crystal & space group & functional & remark & result \\
\hline
Li5Ag4 & I4/mmm & DFT-r2SCAN & - & cell volume (18 atoms) 294.7 Å³ \\
IrGe2 & Cmce & DFT-r2SCAN & - & cell volume 394.1 Å³; number of formula units Z 8 \\
Y2NiB10 & Pbam & DFT-r2SCAN & - & cell volume 253.5 Å³; number of formula units Z 2 \\
MnCo2Fe9 & P4/mmm & DFT-r2SCAN & doubtful: it relaxed to a cell whose proportions differ from the given one's by over 8% & cell volume (12 atoms) 144.7 Å³ \\
ScAlN2 & P3m1 & PET-OMAD-S (machine-learned potential) & - & cell volume 146.9 Å³; number of formula units Z 3 \\
Ge2HfSiN4O2 & P1 & DFT-PBEsol & - & cell volume (Z = 1) 147.3 Å³ \\
K2NaAsBr2Cl4 & I4/mmm & DFT-HSE06 & - & cell volume (Z = 2) 594.1 Å³ \\
Cu2ZrS3 & C2/m & SG4 & - & cell volume (24 atoms) 431.5 Å³ \\
PbZnSSe & R3m & PET-MAD-S 1.6 (machine-learned potential) & - & cell volume (hexagonal axes, Z = 3) 339.6 Å³ \\
InAs & - & PBE+D3(BJ) & - & cell volume 230.3 Å³; number of atoms in the cell 8 \\
GaPOS3 & P1 & DFT-PBEsol & - & cell volume (Z = 1) 123.0 Å³ \\
ordered Zr1.5Ti0.5BiP & P3m1 & r2SCAN+SOC & - & cell volume (8 atoms) 169.4 Å³ \\
H2P2ZrO6 & P-3m1 & PET-OMat-S+D3(BJ) (machine-learned potential) & - & cell volume (11 atoms) 138.6 Å³ \\
TaPdPt2 & Pmmn & DFT-r2SCAN & - & cell volume 123.4 Å³; number of formula units Z 2 \\
NaBeSb & P4/nmm & DFT-r2SCAN & - & cell volume (6 atoms) 128.2 Å³; volume per atom 21.36 Å³ \\
CaCuAg & Imma & DFT-r2SCAN & - & cell volume 234.8 Å³; number of formula units Z 4; volume per atom 19.57 Å³ \\
Cu6ZnO8 & Fm-3m & DFT-r2SCAN & - & cell volume 732.0 Å³; number of atoms in the cell 60 \\
PbSnO3 & C2/m & PET-OMAD-S (machine-learned potential) & - & cell volume (20 atoms) 310.4 Å³ \\
NaAs4O6Br & P6/mmm & optB86b-vdW & - & cell volume (12 atoms) 209.4 Å³ \\
AgSbS2 & Cmc21 & r2SCAN+rVV10 & - & cell volume (Z = 4) 373.6 Å³ \\
NaYAs4O12 & C2/c & r2SCAN+rVV10 & - & cell volume (72 atoms) 949.7 Å³ \\
D024 TiPd3 & - & r2SCAN+D3 & - & cell volume 232.0 Å³; number of formula units Z 4; volume per atom 14.50 Å³ \\
3R-GaSe & - & r2SCAN+D3(BJ) & - & cell volume (hexagonal axes) 293.9 Å³; number of formula units Z 6; volume per atom 24.49 Å³ \\
BaZrS3 & Pm-3m & r2SCAN+rVV10 & - & cell volume 126.0 Å³; number of atoms in the cell 5 \\